DFT results

HSE06 hybrid DFT predicts that TaRuFeZn intermetallic in Imm2 (remark: doubtful: it relaxed to a cell whose proportions differ from the given one's by over 8%) has a calculated energy band gap of 0.00 eV.